According to DFT (r2SCAN), MgPdAu6 in Fmmm has an interband ε2 (0.5 eV) of 80, an interband ε2 (0.75 eV) of 27, an interband ε2 (1 eV) of 11, an interband ε2 (1.25 eV) of 7.4, an interband ε2 (1.5 eV) of 6.4 and an interband ε2 (2 eV) of 8.0. According to r2SCAN+SOC, valence-band holes in Cs2NaTlF6 in Fm-3m, no. 225 (remark: The holes are so heavy that they may hop rather than move in bands, which the calculation assumes) has a highest power factor over relaxation time (300 K) of 14 ×10¹⁰ W/(m K² s), a highest power factor over relaxation time (600 K) of 17 ×10¹⁰ W/(m K² s) and a highest power factor over relaxation time (900 K) of 18 ×10¹⁰ W/(m K² s).